Computed values

CuC2As3 [Cmcm] by DFT (LDA) → conventional cell volume (Z = 4) 365.5 Å³, volume per atom 15.23 Å³
tetragonal potassium magnesium phosphide KMgP [P4/nmm, #129] by r2SCAN+rVV10 → unit cell volume 147.5 Å³, number of formula units Z 2, volume per atom 24.58 Å³
rhombohedral nickel chromium tin oxide NiCr$_2$SnO$_6$ [R3, #146] by DFT-PBEsol → unit-cell volume (hexagonal axes) 306.1 Å³, number of formula units Z 3
tetragonal intermetallic Mg$_2$TiSn [P4/mmm, #123] by DFT-PBEsol → unit cell volume (Z = 1) 77.57 Å³
Li2MgPtTi2O8 [P43212] by DFT-r2SCAN → unit cell volume (56 atoms) 598.6 Å³
tetragonal intermetallic Fe$_5$Pd$_7$ [P4/mmm, #123] by DFT-r2SCAN → cell volume 167.2 Å³, number of atoms in the cell 12
trigonal BaFeTeO$_6$ [P312, #149] by DFT-PBEsol (remark: doubtful) → cell volume 128.9 Å³, number of atoms in the cell 9
Co3Pb5Si [C2/m] by DFT-r2SCAN → cell volume (36 atoms) 803.9 Å³, volume per atom 22.33 Å³